First-principles data

We ran SevenNet-l3i5 (machine-learned potential) on BaMgGe [P4/nmm] and found that its conventional cell volume (6 atoms) is 179.9 Å³.

We ran r2SCAN on As2P2S4 [P21/c] and found that its conventional cell volume is 854.1 Å³ and its number of formula units Z is 4.

When K4ScCr2F12 [I4_1] is calculated with r²SCAN+U, the conventional cell volume (Z = 4) is 1140 Å³.

When AlGa2PAs2 [I-4m2] is calculated with PBEsol, the conventional cell volume (12 atoms) is 262.1 Å³ and the volume per atom is 21.84 Å³.

We ran r²SCAN+SOC on Sr2Ru4Ge2AsP [Amm2] and found that its conventional cell volume is 377.3 Å³ and its number of formula units Z is 2.

When PbZn3Te4 [I-42m] is calculated with vdW-DF3-opt1, the conventional cell volume (16 atoms) is 509.6 Å³.

When Y3Mg3Zn2Al [P-62m] is calculated with r2SCAN, the conventional cell volume is 207.5 Å³, the number of formula units Z is 1 and the volume per atom is 23.05 Å³.

When NaLiP2F12 [R-3m] is calculated with PBE, the conventional cell volume (hexagonal axes) is 669.6 Å³, the number of formula units Z is 3 and the volume per atom is 13.95 Å³.

We ran MACE-MPA-0 (machine-learned potential) on YTiO3 [Pm-3m] and found that its conventional cell volume is 59.25 Å³ and its number of atoms in the cell is 5.

We ran r²SCAN+rVV10 on A15 Mo3Ge and found that its conventional cell volume is 119.2 Å³ and its number of atoms in the cell is 8.

We ran r²SCAN+rVV10 on InGeSb [Pmn2_1] and found that its conventional cell volume is 364.3 Å³ and its number of formula units Z is 4.

We ran r2SCAN on Ca6LaPt3 [P6_3mc] and found that its conventional cell volume is 591.4 Å³ and its number of formula units Z is 2.